{"formula": "monoclinic Ag2TaV2Se6", "sg": "C2/m", "xc": "r2SCAN", "dNN(V–Se) [Å]": 2.55, "dNN(Ta–Se) [Å]": 2.56, "dNN(Ag–Se) [Å]": 2.77}
{"formula": "YGaF6", "sg": "Fm-3m", "case": "-2% biaxial strain in the (001) plane", "xc": "PBEsol", "strain energy [meV/atom]": 11.43, "mean biaxial stress (tension positive) [GPa]": -5.793}
{"formula": "tetragonal Sr2PtTiO6", "sg": "I4/m", "xc": "r2SCAN", "energy above the hull (EAH) [meV/atom]": 0.0, "cohesive energy [eV/atom]": 5.69, "ρ_calc [g/cm3]": 7.06, "DFT+SOC formation energy [eV/atom]": -2.603}
{"formula": "orthorhombic PdSe2", "sg": "Cmce", "xc": "r2SCAN+rVV10", "unscreened Drude plasma frequency ħω_p [eV]": 2.73, "minimum Drude plasma frequency over polarization directions [eV]": 2.02, "lowest bulk plasmon energy [eV]": 5.44, "localised surface plasmon Q factor (−ε1/ε2) for 633 nm light": 0.10, "solar absorptance at zero transmittance [%]": 41, "daylight transmission at 10 nm thickness [%]": 19}
{"formula": "monoclinic Mo2SeS3", "sg": "Pm", "case": "two-dimensional structure, 3L", "xc": "HSE06+D3", "cleavage energy [J/m2]": 0.4}
{"formula": "trigonal Nb3VC2P2", "sg": "P3m1", "xc": "r2SCAN", "remark": "metallic, and in good metals electrons carry most of the heat", "bulk-to-shear modulus ratio": 1.56, "vl [km/s]": 8.06, "transverse sound velocity [km/s]": 4.74, "average sound speed v_avg [km/s]": 5.25, "ΘD [K]": 665, "theoretical minimum κL [W/mK]": 1.8}
{"formula": "hexagonal Hf6PdSb2", "sg": "P-62m", "xc": "r2SCAN", "Re(ε) at 633 nm": -2.1, "optical dielectric constant (imaginary part, 633 nm)": 21}
{"formula": "Bi2CuSe3Cl", "sg": "C2/m", "xc": "r2SCAN+rVV10", "net magnetization [μ_B/atom]": 0.0}
{"formula": "orthorhombic Y4PtS3", "sg": "Cmmm", "xc": "r2SCAN", "stiffness coefficient c44 [GPa]": 36.9, "stiffness coefficient c55 [GPa]": 75.0, "stiffness coefficient c66 [GPa]": 33.7}
{"formula": "monoclinic Sn(SeO3)2", "sg": "P2_1/c", "case": "nitrogen-for-oxygen substitution (N_O), on the 4e position, fractional coordinates 0.35, 0.65, 0.58", "xc": "r2SCAN with HSE06 band edges", "number of singly occupied orbitals in the +3 charge state": 0.00, "number of singly occupied orbitals in the +2 charge state": 1, "number of singly occupied orbitals in the +1 charge state": 0.00, "number of singly occupied orbitals in the 0 charge state": 1, "number of singly occupied orbitals in the -1 charge state": 0.00}
{"formula": "tetragonal Cs2OsOCl5", "sg": "I4mm", "xc": "r2SCAN+rVV10", "TN [K]": 15, "TMF [K]": 36, "Curie–Weiss temperature [K]": -45, "magnon bandwidth [meV]": 7.0, "max. magnon speed [km/s]": 5.2}
{"formula": "ZnSnAsP", "sg": "I212121", "case": "C on P's site, in the growth that favours it most", "xc": "r2SCAN with HSE06 band edges", "formation energy E_f of the defect with charge 0 for a Fermi level at the top of the valence band [eV]": 2.95, "formation energy E_f of the defect with charge -1 for a Fermi level at the top of the valence band [eV]": 2.97}